formula	symmetry	functional	result
BiLa4PS2	#10	r²SCAN+rVV10	mean Bader basin volume (La) 23.3 Å³; mean Bader basin volume (Bi) 41.5 Å³; mean Bader basin volume (P) 33.5 Å³; mean Bader basin volume (S) 30.1 Å³
Cl2O3RbSeY	#2	r2SCAN	mean Bader basin volume (Rb) 29.2 Å³; mean Bader basin volume (Y) 12.7 Å³; mean Bader basin volume (Se) 18.4 Å³; mean Bader basin volume (Cl) 37.2 Å³; mean Bader basin volume (O) 15.8 Å³
Pt12Sn3Zn	#123	r2SCAN	mean Bader basin volume (Pt) 17.0 Å³; mean Bader basin volume (Zn) 9.9 Å³; mean Bader basin volume (Sn) 13.4 Å³
CsAlO2	Fd-3m	r2SCAN	mean Bader basin volume (Cs) 29.4 Å³; mean Bader basin volume (Al) 3.4 Å³; mean Bader basin volume (O) 17.1 Å³